Computed values

DFT-r2SCAN run on Sc3Rh2Ge3 (Cmcm) finished: electron occupation of the 4p subshell per germanium atom = 3.1, Ge 4p-band center vs. EF (occupied states) = -3.26 eV